compound	space group	system	functional	remark	result
CsLiCe2S4	Cmcm	-	HSE06	-	calculated direct band gap 2.73 eV
Ga5N2As2Sb	No. 160	+2% biaxial strain in the (0001) plane, other dimensions held	PBEsol	doubtful: differences from other cells or methods may come from unequal k-meshes, smearings or other settings	frequency of the lowest Γ-point optical mode (negative values denote imaginary frequencies) 36.87 1/cm